First-principles data

formula; symmetry; theory; result
Ti2V2Zn; I4/mmm; r2SCAN; "nearest neighbours (V–V) 2.60 Å; nearest neighbours (Ti–V) 2.71 Å; nearest neighbours (Ti–Zn) 2.73 Å"
PaO2Br; Cmcm; r²SCAN+rVV10; "nearest neighbours (Pa–O) 2.08 Å; nearest neighbours (Pa–Br) 2.98 Å"
PtZn6Ga12; R-3; r2SCAN; "nearest neighbours (Pt–Ga) 2.54 Å; nearest neighbours (Zn–Ga) 2.56 Å"
Sr2CaAlO; P4/mmm; r²SCAN+rVV10; "nearest neighbours (Ca–O) 2.33 Å; nearest neighbours (Sr–O) 2.62 Å; nearest neighbours (Sr–Al) 3.51 Å"
V4WCr5; P4/mmm; r2SCAN; "nearest neighbours (V–Cr) 2.54 Å; nearest neighbours (W–Cr) 2.59 Å"
Rb3Na2TlBi2; P3m1; r²SCAN+rVV10; "nearest neighbours (Na–Bi) 3.26 Å; nearest neighbours (Na–Tl) 3.51 Å; nearest neighbours (Rb–Tl) 3.66 Å; nearest neighbours (Rb–Bi) 3.67 Å"
CsPbYBr6; P312; r²SCAN+rVV10; "nearest neighbours (Y–Br) 2.80 Å; nearest neighbours (Pb–Br) 3.02 Å; nearest neighbours (Cs–Br) 3.55 Å"
Tl3TmY2S6; C2/m; r²SCAN+rVV10; "nearest neighbours (Tm–S) 2.71 Å; nearest neighbours (Y–S) 2.74 Å; nearest neighbours (Tl–S) 3.20 Å"
Ca2AcUS6; R3; r²SCAN+rVV10; "nearest neighbours (U–S) 2.63 Å; nearest neighbours (Ca–S) 2.75 Å; nearest neighbours (Ac–S) 2.90 Å"
Y2Ag3ZnAl4; P-4m2; r2SCAN; "nearest neighbours (Ag–Al) 2.48 Å; nearest neighbours (Zn–Al) 2.57 Å; nearest neighbours (Y–Al) 3.24 Å"
Mn3Cr3O8; C2/m; r²SCAN+U; "nearest neighbours (Mn–O) 1.95 Å; nearest neighbours (Cr–O) 1.98 Å"
CsH3Se2O8; P21/c; r2SCAN; "nearest neighbours (H–O) 1.01 Å; nearest neighbours (Se–O) 1.60 Å; nearest neighbours (Cs–O) 3.11 Å"
Sc5Ti5Sn6; Amm2; r2SCAN; "nearest neighbours (Ti–Sn) 2.81 Å; nearest neighbours (Ti–Ti) 2.84 Å; nearest neighbours (Sc–Sn) 2.85 Å"
Mg2Pd8Ag; C2/m; r2SCAN; "nearest neighbours (Mg–Pd) 2.69 Å; nearest neighbours (Pd–Ag) 2.76 Å"
Mn5Ir; Cmmm; r2SCAN; "nearest neighbours (Mn–Mn) 2.66 Å; nearest neighbours (Mn–Ir) 2.67 Å"
Ca8NiZn2; C2/m; r2SCAN; "nearest neighbours (Ca–Ni) 2.77 Å; nearest neighbours (Ca–Zn) 3.04 Å"
C10H12CoN2O8S2; C2/c; r²SCAN+rVV10; "nearest neighbours (H–O) 0.98 Å; nearest neighbours (H–C) 1.08 Å; nearest neighbours (N–C) 1.34 Å; nearest neighbours (O–S) 1.46 Å; nearest neighbours (Co–O) 2.04 Å"
Ca3Mg2Fe(CO3)6; P-1; r²SCAN+U; "nearest neighbours (C–O) 1.28 Å; nearest neighbours (Mg–O) 2.08 Å; nearest neighbours (Fe–O) 2.09 Å; nearest neighbours (Ca–O) 2.36 Å"
YPdSn2; P4/nmm; r2SCAN; "nearest neighbours (Pd–Sn) 2.64 Å; nearest neighbours (Y–Sn) 3.02 Å"
Y2ScGa; P4/mmm; r2SCAN; "nearest neighbours (Y–Ga) 3.09 Å; nearest neighbours (Y–Sc) 3.46 Å"
Ra2Fe2O5; P4/mmm; r²SCAN+U; "nearest neighbours (Fe–O) 1.90 Å; nearest neighbours (Ra–O) 2.81 Å"
Ni2VTe2Se; P21/m; r²SCAN+rVV10; "nearest neighbours (Ni–Se) 2.33 Å; nearest neighbours (Ni–Te) 2.47 Å; nearest neighbours (V–Se) 2.50 Å"
La3Mg2Ge4; C2/m; r2SCAN; "nearest neighbours (Mg–Ge) 2.61 Å; nearest neighbours (Ge–Ge) 2.62 Å; nearest neighbours (La–Ge) 3.07 Å"
Ba2MgPt4Sb3; P-4m2; r2SCAN; "nearest neighbours (Mg–Pt) 2.70 Å; nearest neighbours (Pt–Sb) 2.70 Å; nearest neighbours (Ba–Pt) 3.53 Å"
NbVMn; Imma; r2SCAN; "nearest neighbours (V–V) 2.47 Å; nearest neighbours (V–Mn) 2.48 Å; nearest neighbours (Nb–Mn) 2.88 Å"
CsNaThO3; P21/m; r2SCAN; "nearest neighbours (Th–O) 2.22 Å; nearest neighbours (Na–O) 2.30 Å; nearest neighbours (Cs–O) 2.92 Å"
Sc4SiSe2S; P2/m; r2SCAN; "nearest neighbours (Sc–Si) 2.61 Å; nearest neighbours (Sc–S) 2.64 Å; nearest neighbours (Sc–Se) 2.76 Å"
Mg2ZrTa3N6; C2/m; r2SCAN; "nearest neighbours (Ta–N) 2.10 Å; nearest neighbours (Mg–N) 2.17 Å; nearest neighbours (Zr–N) 2.23 Å"
La2SeS; P4/mmm; r²SCAN+rVV10; "nearest neighbours (La–S) 2.99 Å; nearest neighbours (La–Se) 2.99 Å"
Ag3(PO4)2; P-1; r2SCAN; "nearest neighbours (P–O) 1.51 Å; nearest neighbours (Ag–O) 2.10 Å"
Hf5Ge3B; P63/mcm; r2SCAN; "nearest neighbours (Hf–B) 2.38 Å; nearest neighbours (Hf–Ge) 2.78 Å; nearest neighbours (Hf–Hf) 2.79 Å"
K2YP2S7; C2; r²SCAN+rVV10; "nearest neighbours (P–S) 1.99 Å; nearest neighbours (Y–S) 2.79 Å; nearest neighbours (K–S) 3.17 Å"